Simulation summary

crystal  space group  method  result
Rb2KPdF6  I4/m  r²SCAN  volume 18 Å³ per atom
TeAsCl  P63mc  GAM  mean electron mass 0.22 electron masses
Ba2LaInO5  Cmc21  r²SCAN  powder d 1.33 pm/V; largest d with pump and harmonic polarised alike 2.27 pm/V; Miller ratio 0.043 pm/V
Ca2Al3Ge  R-3m  r²SCAN  field gradient Vzz (Ca) -0.73 ×10²¹ V/m²; field gradient's asymmetry (Ca) 0.00; quadrupole coupling size (Ca) 0.724 MHz; highest NQR line (Ca) 0.155 MHz; field gradient Vzz (Al) 1.99 ×10²¹ V/m²; field gradient's asymmetry (Al) 0.55